crystal  symmetry  system  theory  remark  result
tetragonal AlFe7  P4/mmm  -  DFT-r2SCAN  -  magnetic moment 2.22 μB/atom
monoclinic Ho5N6Y  C2/m  -  DFT-r2SCAN  -  formation energy -2.03 eV/atom
orthorhombic HfNi4Sc2Si4  Immm  -  DFT-r2SCAN  -  elastic constant (C44) 103 GPa; elastic constant (C55) 108 GPa; elastic constant (C66) 120 GPa
cubic SiZr3  Pm-3m  -  DFT-r2SCAN  -  density 6.279 g/cm³; mean distance to the nearest neighbour 3.044 Å; lattice constant a 4.305 Å; mean distance from the Zr site to its 12 nearest neighbours 3.044 Å
RbBe2AsH2  Cmcm  -  r2SCAN shifted to the HSE06 gap  -  refractive index at long wavelengths 2.10; electronic permittivity 4.43; refractive index at 589 nm 2.20; birefringence at long wavelengths 0.128; birefringence at 589 nm 0.161; Abbe number 15
SrV2O2F8  C2/m  -  r2SCAN+rVV10  -  field gradient Vzz (Sr) 3.84 ×10²¹ V/m²; field gradient's asymmetry (Sr) 0.31; quadrupole coupling size (Sr) 28.3 MHz; highest NQR line (Sr) 4.68 MHz; field gradient Vzz (V) 1.51 ×10²¹ V/m²; field gradient's asymmetry (V) 0.79
rhombohedral Pb2SeSn2Te3  R3m  +0.5% biaxial strain parallel to (0001)  DFT-PBEsol  -  lowest optical phonon at the zone centre (negative if imaginary) 30.39 cm⁻¹
triclinic F6NbRb3  P-1  -  DFT-r2SCAN  -  hole mass (at 9° from b) 49 m_e
rhombohedral Cu2SiZn  R-3m  -  DFT-r2SCAN  -  absorption of a small sphere in water (400 to 700 nm) 9.7 μm²/μm³; absorption of a small sphere in water (700 to 1350 nm) 3.1 μm²/μm³
MgCu2SiSe4  Pmn21  B substituting for Si, 1 in 4  rMS-RPBEl  doubtful: it includes the strain energy of another functional's geometry  substitution energy 1.14 eV
CoGa4Al  I4/mcm  -  DFT-r2SCAN  -  shear modulus 42.6 GPa; Young's modulus 112 GPa; Poisson ratio 0.32; density 6.58 g/cm³; hydrostatic bulk modulus 98.8 GPa; universal anisotropy index 0.70
pyrite-type CdS2  Pa-3  -  perturbation theory (r2SCAN)  -  electronic permittivity, as AMSET was given it 6.6